Calculated properties

Formula  Symmetry  Method  Remark  Result
cubic pyrochlore yttrium digermanate  -  DFT (LDA)  -  magnetic moment 0.00 μB/formula unit
Ca<sub>3</sub>UPu<sub>2</sub>N<sub>6</sub> (calcium uranium plutonium nitride)  C2/m  DFT (r2SCAN)  -  magnetic moment per formula unit 10.00 μB
Sr3Ta6Si4O26  P-62m  DFT (r2SCAN)  -  total spin moment 0.00 μB/formula unit
BaTa<sub>2</sub>Se<sub>4</sub> (barium tantalum selenide)  Cmm2  DFT (r2SCAN)  -  total magnetic moment 0.00 μB/formula unit
Sr<sub>2</sub>ZrVS<sub>6</sub> (strontium zirconium vanadium sulfide)  P-3m1  optB86b-vdW  another spin order may be lower  total magnetic moment per formula unit 0.51 μB
LiMnPtGe  F-43m  DFT (r2SCAN)  -  magnetic moment 4.03 μB/formula unit
TlCuPu<sub>2</sub>O<sub>8</sub> (thallium copper plutonium oxide)  Cmmm  DFT (r2SCAN)  -  net magnetic moment 0.00 μB/formula unit
BaSrTiF<sub>6</sub> (barium strontium titanium fluoride)  P2/c  r²SCAN+U  -  magnetic moment 0.00 μB per formula unit
WCrRu2N4  P3m1  DFT (PBEsol)  not the ground state  total spin moment 1.74 μB per formula unit
CoO (cobalt monoxide)  R-3m  DFT (PBE)  -  net magnetic moment 0.00 μB per formula unit
NiFeInO4  Pc  r²SCAN+U  -  net moment per formula unit 0.00 μB
K2Ba2Pt  P63/mmc  DFT (r2SCAN)  -  magnetic moment 0.00 μB/formula unit